Calculated properties

PtNi3GeSi (space group P3m1)
functional: GGA-PBEsol
unit-cell volume: 71.44 Å³
number of formula units Z: 1

PtPd3 (space group Cmmm)
functional: EAM (force field)
volume of the unit cell: 116.9 Å³
number of atoms in the cell: 8

Ba4Au3Zn (space group Pmm2)
functional: r²SCAN
unit cell volume (Z = 1): 274.0 Å³

Al8As3PSb4 (space group C2)
functional: SevenNet-0 (machine-learned potential)
unit cell volume: 832.2 Å³
number of formula units Z: 2

ScZn2In (space group Cmcm)
functional: r²SCAN
unit cell volume: 290.7 Å³
number of atoms in the cell: 16

Y2NiMg (space group P4/mmm)
functional: rMS-RPBEl
unit cell volume: 95.74 Å³
number of atoms in the cell: 4
volume per atom: 23.94 Å³

V2CSi (space group R-3m)
functional: PET-OMat-S (machine-learned potential)
unit-cell volume (hexagonal axes, Z = 3): 138.9 Å³

CdI2-type SiS2
functional: MACE-MPA-0+D3(BJ) (machine-learned potential)
conventional cell volume (3 atoms): 54.39 Å³

LiNbO3 (space group C2/m)
functional: GGA-PBEsol
volume of the unit cell: 239.0 Å³
number of formula units Z: 4

Ni3Cu3Sn2 (space group R-3m)
functional: GGA-PBE
volume of the conventional unit cell (hexagonal axes): 330.0 Å³
number of formula units Z: 3

C4H9PO4Se (space group Pc)
functional: PET-OMat-S+D3(BJ) (machine-learned potential)
unit cell volume (Z = 2): 420.9 Å³

SrLu2Se4 (space group Pnma)
functional: r2SCAN+rVV10
conventional cell volume: 735.8 Å³
number of atoms in the cell: 28

MgRh5 (space group P-62m)
functional: r²SCAN
unit cell volume (Z = 1): 84.44 Å³
volume per atom: 14.07 Å³

Ti4CN3 (space group P-3m1)
functional: PET-OMat-S (machine-learned potential)
cell volume (8 atoms): 78.10 Å³

MnCr2TiSe6 (space group R3)
functional: GGA-PBEsol
volume of the unit cell (hexagonal axes, 30 atoms): 566.0 Å³

GaS (space group R-3m)
functional: PET-OMat-S+D3(BJ) (machine-learned potential)
unit-cell volume (hexagonal axes): 257.8 Å³
number of formula units Z: 6